{"compound": "Fe₈Co₃Ni", "space_group": "P4/mmm, tetragonal", "method": "DFT-r2SCAN", "volume of the unit cell (12 atoms) [Å³]": 137.8}
{"compound": "Ti₃MoPd₂", "space_group": "Cmmm, orthorhombic", "method": "DFT-r2SCAN", "cell volume (24 atoms) [Å³]": 373.0, "volume per atom [Å³]": 15.54}
{"compound": "TiW₃C₂N₂", "space_group": "P3m1, trigonal", "method": "DFT-PBEsol", "cell volume V (8 atoms) [Å³]": 80.76}
{"compound": "Ce3Ta2N6", "space_group": "I4/mmm", "method": "DFT-r2SCAN", "cell volume [Å³]": 322.1, "number of formula units Z": 2}
{"compound": "Ba₄BiSb", "space_group": "Cmmm, orthorhombic", "method": "DFT-PBEsol", "unit cell volume (Z = 4) [Å³]": 1063, "volume per atom [Å³]": 44.30}
{"compound": "InGa₃Te₄", "space_group": "P3m1, trigonal", "method": "PET-OMat-S+D3(BJ) (machine-learned potential)", "unit cell volume [Å³]": 248.5, "number of atoms in the cell": 8, "volume per atom [Å³]": 31.07}
{"compound": "V2Co3Pt", "space_group": "C2", "method": "DFT-r2SCAN", "remark": "doubtful", "cell volume (Z = 2) [Å³]": 148.4}
{"compound": "Hf₃ZrO₈", "space_group": "P4̄2m, tetragonal", "method": "PET-MAD-S 1.6 (machine-learned potential)", "cell volume [Å³]": 133.9, "number of formula units Z": 1}